AgGe2As3 (Imm2) by HSE06 hybrid DFT → unit cell volume 287.6 Å³, number of atoms in the cell 12
BaSrF4 (I41/amd) by r2SCAN meta-GGA → unit cell volume 430.8 Å³, number of atoms in the cell 24
2H-Ag by vdW-DF-C09 → volume of the conventional unit cell (2 atoms) 33.82 Å³
Li2HgBr4 (I-4) by HSE06 hybrid DFT → unit cell volume 421.6 Å³, number of formula units Z 2
trigonal Nb4SSe7 (P3m1) by PBE+D3(BJ) → unit cell volume 251.2 Å³, number of formula units Z 1
tetragonal Cs2AlH5 (P4/mmm) by DFT-LDA → cell volume V (8 atoms) 142.9 Å³, volume per atom 17.86 Å³
C6H28N6S6Ge2 (P-1) by MACE-MPA-0 (machine-learned potential) → unit-cell volume (Z = 2) 1108 Å³, volume per atom 11.55 Å³
monoclinic Ti3TaMn (C2/m) by r2SCAN meta-GGA → unit cell volume (20 atoms) 314.8 Å³, volume per atom 15.74 Å³